First-principles data

## CsBeVO4 [P-3m1], temperature: 300
self-consistent phonons (a learned potential corrected by PBEsol, on DFT's structure as the potential relaxed it when warm) results
vibrational free energy at 300 K by SCPH in a potential corrected to PBEsol: 38.6 meV per atom
vibrational entropy at 300 K by SCPH in a potential corrected to PBEsol: 154.0 J/(mol K)

## Li3BN2 [C2/m], temperature: 300
self-consistent phonons (a learned potential corrected by PBEsol, on DFT's structure as the potential relaxed it when warm) results
vibrational free energy at 300 K by SCPH in a potential corrected to PBEsol: 73.5 meV per atom
vibrational entropy at 300 K by SCPH in a potential corrected to PBEsol: 84.0 J/(mol K)
temperature from which it is stable by SCPH in a potential corrected to PBEsol: 80 K